Computed values

[r2SCAN] TiZnAl in P-6m2: volume-specific absorption cross-section σ_abs/V of a small sphere in H₂O (400–700 nm) = 14 μm²/μm³, volume-specific absorption cross-section σ_abs/V of a small sphere in H₂O (700–1350 nm) = 6.0 μm²/μm³
[G0W0 from r²SCAN, plus r²SCAN's shift by spin-orbit coupling] GaSb, geometry optimized at the r²SCAN+rVV10 level: calculated Eg^dir = 0.70 eV; vs experiment: band gap = 0.75 eV (zincblende, 300 K, direct)
[HSE06] MgHg3S4 in I-42m, #121: ρ_calc = 6.243 g cm⁻³, average nearest-neighbor distance = 2.497 Å, lattice parameter along the a axis = 5.855 Å, cell length c = 11.71 Å, mean distance between the magnesium site and the 4 closest atoms = 2.458 Å
[PBEsol+D3(BJ)] Ga2Te5 in I4/m: mean atomic volume = 28.0 Å³/atom
[PBEsol+D3] MgLa2SiO6 in R-3, #148: mean atomic volume = 10.9 Å³/atom
[r²SCAN+rVV10] RbEuSb in P4/nmm, #129: Vzz(Rb) = -0.30 ×10²¹ V/m², EFG asymmetry parameter η at the Rb site = 0.00, magnitude of CQ(Rb) = 0.954 MHz, highest zero-field quadrupole resonance frequency of the Rb nuclei = 0.477 MHz, Vzz(Eu) = 4.50 ×10²¹ V/m², EFG asymmetry parameter η at the Eu site = 0.00
[r²SCAN+rVV10] Tl2PbHfS4 in C2/c, #15, calculated at 300 K: κL = 0.97 W/m·K, isotopically pure lattice thermal conductivity = 0.97 W/m·K, polycrystalline lattice thermal conductivity (100 nm grain size) = 0.79 W/m·K, phonon thermal diffusivity Dph = 0.62 mm²/s, isochoric volumetric heat capacity = 1.56 MJ/(m³ K), mode-heat-capacity-weighted average anharmonic linewidth as a percentage of frequency = 5.3
[r²SCAN+rVV10 with HSE06 band edges] AgAlSiSe4 in I-4, #82, point defect Ti(Al), optimal growth conditions for forming the defect: E_f(q = +1, EF = E_VBM) = 0.09 eV, E_f(q = 0, EF = E_VBM) = 1.11 eV, E_f(q = -1, EF = E_VBM) = 3.21 eV, E_f(q = -2, EF = E_VBM) = 6.76 eV
[HSE06] RbFeInCl6 in C2, #5: calculated band gap = 3.50 eV
[r2SCAN] LaTiTaO6 in P-31m, (10-12) surface: E_surf = 0.82 J/m^2
[HSE06] HfHTeBr in R3m, #160: calculated band gap = 2.14 eV
[r2SCAN] WRh2Pd in Pmmn, #59: spectral reflectance R(λ) at 450 nm = 65 %, spectral reflectance R(λ) at 550 nm = 62 %, spectral reflectance R(λ) at 633 nm = 59 %, spectral reflectance R(λ) at 650 nm = 59 %
[r²SCAN+rVV10] (010) InTeS surface in P21/c, #14, a half layer of S termination above InTe: outward relaxation of surface S atoms relative to the slab center = -0.30 Å
[r2SCAN] Ba4Cu2O7 in P21/c, #14, calculated at 600 K: 100 × F_cubic/F_harmonic at classical thermal displacements = 26, % of heat-carrying phonon scattering from 4ph processes = 10, 100 × κC/(κP + κC) = 18
[r²SCAN+rVV10] PdAgTl2Cl6 in Fm-3m, #225, point defect Sn(Tl), 1 in every 8 substituted (remark: doubtful): substitution energy = 1.02 eV
[r²SCAN+rVV10] CsBiMnSe3 in Cmcm, #63: effective mass of electrons along the crystallographic c axis = 0.092 m₀, effective mass of electrons along the crystallographic a axis = 9.4 m₀, electron effective mass me* along the b direction = 20 m₀
[r²SCAN+rVV10] P63/mmc NbSe2(0001) on top of Pmn21 Cu2CdSiS4(110) (remark: this method failed a lab check: work of separation): work per unit area to separate the interface into two free surfaces = 0.378 J/m^2
[r2SCAN] Sc4HfN5 in Immm, #71, neutral point defect Va(N), N-rich conditions: formation enthalpy = 4.41 eV
[PET-MAD-S 1.6 (machine-learned potential)] CsKHgF6 in P3m1, #156, constrained to the CsRbHgF6 lattice: lowest zone-centre optic mode frequency (negative when imaginary) = 36.82 cm⁻¹
[r2SCAN] rock-salt YSe in Fm-3m: dimensionless electron–phonon coupling (EPC) strength λ = 0.96, percentage of the electron-phonon coupling constant λ from the three lowest branches = 89 %, SC transition temperature (Tc) = 6.2 K, Tc (anisotropic) = 6.8 K, critical temperature Tc estimated with McMillan's equation = 6.4 K, superconducting transition temperature from the Allen–Dynes formula = 6.7 K; vs experiment: superconducting temperature = 2.5 K (NaCl type)
[r2SCAN] Mg3Pd13 in Amm2, #38: average net Bader charge per Mg atom = 1.61 e, average net Bader charge per Pd atom = -0.37 e
[PBEsol] BaZnO2 in Cmcm: ε(0) = 19.5
[PET-OMAD-S (machine-learned potential)] Hg2Cu2S3Te in Cm: mean atomic volume = 22.5 Å³/atom
[WC+SOC] ScPt2Zn in P4/mmm, #123: electronic DOS in a window of about ±0.2 eV centered on the Fermi energy = 0.261 states/eV per atom, average band velocity magnitude at EF = 7.303 10⁵ m/s